Formula	Space group	System	Functional	Computed largest energy gap near the Fermi level [eV]	Computed E_gap (HOMO-LUMO) [eV]	observed
As2S5	C2/c, no. 15	Se_{S} (site 2 of 3), 1 in every 20 substituted	HSE06+D3(BJ)	2.084	2.084	undoped As2S5 (amorphous): optical gap 2.2 eV (optical absorption edge)